Simulation summary

CuLaOS in #129, oxygen vacancy (V_O) by HSE06 (remark: further charges may be stable) → transition level above valence band (+2/+1) 1.22 eV, transition level below conduction band (+2/+1) 1.67 eV, transition level above valence band (+1/0) 2.13 eV, transition level below conduction band (+1/0) 0.76 eV